When Ca3Al2Sb4 (C2/c) is calculated with r2SCAN+rVV10, the K/G is 1.74, the speed of sound (longitudinal) is 4.25 km/s, the shear wave velocity is 2.43 km/s, the average speed of sound is 2.70 km/s, the ΘD is 260 K and the minimum phonon thermal conductivity is 0.53 W m⁻¹ K⁻¹. When BaCuCr2O8 (P-1) is calculated with r2SCAN+U, the depth of the other spin channel's band edge below the valence band maximum is 0.13 eV and the CBM offset between the two spin channels is 0.76 eV.